DFT results

Calculations on LiBa4Np3O12 (Im-3m) with r2SCAN yield a formation energy relative to the convex hull of 22 meV atom⁻¹, a crystal binding energy relative to isolated atoms of 6.07 eV/atom, a density of 7.43 g/cc and a DFT+SOC formation energy of -3.246 eV/atom.

With r²SCAN+rVV10, we obtain for C13H12ClN3O4 (C2/c) a formation energy relative to the convex hull of 426 meV atom⁻¹, a crystal binding energy relative to isolated atoms of 4.82 eV/atom and a density of 1.64 g/cc.

With r²SCAN+rVV10, we obtain for C14H10Li2O6 (P21/c) a formation energy relative to the convex hull of 166 meV atom⁻¹, a crystal binding energy relative to isolated atoms of 5.30 eV/atom and a density of 1.61 g/cc.

Calculations on C18H13Cl2NO2 (P-1) with r²SCAN+rVV10 yield a formation energy relative to the convex hull of 253 meV atom⁻¹, a crystal binding energy relative to isolated atoms of 5.19 eV/atom and a density of 1.53 g/cc.

With r2SCAN, we obtain for NaGeOsO5 (C2/c) a formation energy relative to the convex hull of 0.0 meV atom⁻¹, a crystal binding energy relative to isolated atoms of 5.00 eV/atom, a density of 6.27 g/cc and a DFT+SOC formation energy of -1.589 eV/atom.

With r²SCAN+rVV10, we obtain for K4Br3Cl (Cmmm) a formation energy relative to the convex hull of 4 meV atom⁻¹, a crystal binding energy relative to isolated atoms of 3.23 eV/atom and a density of 2.65 g/cc.

Calculations on La2AgInTe5 (Cmc21) with r²SCAN+rVV10 yield a formation energy relative to the convex hull of 49 meV atom⁻¹, a crystal binding energy relative to isolated atoms of 4.12 eV/atom, a density of 6.76 g/cc and a DFT+SOC formation energy of -1.139 eV/atom.

With r²SCAN+rVV10, we obtain for K3Y3ZrS8 (R-3m) a formation energy relative to the convex hull of 0.0 meV atom⁻¹, a crystal binding energy relative to isolated atoms of 5.22 eV/atom and a density of 3.06 g/cc.

Experiment gives Ca2B2O5 (P21/c) a density of 2.85 g/cm³. With r2SCAN, we obtain for Ca2B2O5 (P21/c) a formation energy relative to the convex hull of 0.0 meV atom⁻¹, a crystal binding energy relative to isolated atoms of 6.48 eV/atom and a density of 2.79 g/cc.

Calculations on NaNb10O18 (P21/c) with r2SCAN yield a formation energy relative to the convex hull of 9 meV atom⁻¹, a crystal binding energy relative to isolated atoms of 6.70 eV/atom and a density of 5.82 g/cc.

With r²SCAN+rVV10, we obtain for Nd(NO3)(SO4)·3H2O (P21/m) (remark: 4f levels left out) a formation energy relative to the convex hull of 0.0 meV atom⁻¹ and a density of 3.14 g/cc.

With r²SCAN+rVV10, we obtain for GdInI6 (C2) a formation energy relative to the convex hull of 16 meV atom⁻¹, a crystal binding energy relative to isolated atoms of 3.04 eV/atom, a density of 5.20 g/cc and a DFT+SOC formation energy of -1.075 eV/atom.

With r2SCAN, we obtain for AgPt2Se3 (P-3m1) a formation energy relative to the convex hull of 0.0 meV atom⁻¹, a crystal binding energy relative to isolated atoms of 4.02 eV/atom, a density of 9.75 g/cc and a DFT+SOC formation energy of -0.363 eV/atom.

With r2SCAN, we obtain for LiAgCu2Cl4 (I-42m) a formation energy relative to the convex hull of 45 meV atom⁻¹, a crystal binding energy relative to isolated atoms of 3.12 eV/atom and a density of 3.77 g/cc.

With r²SCAN+rVV10, we obtain for KFeZrSe3 (P21/m) a formation energy relative to the convex hull of 0.0 meV atom⁻¹, a crystal binding energy relative to isolated atoms of 4.58 eV/atom and a density of 4.72 g/cc.

Calculations on ReNClF5 (P21/m) with r²SCAN+rVV10 yield a formation energy relative to the convex hull of 110 meV atom⁻¹, a crystal binding energy relative to isolated atoms of 4.05 eV/atom, a density of 4.48 g/cc and a DFT+SOC formation energy of -1.722 eV/atom.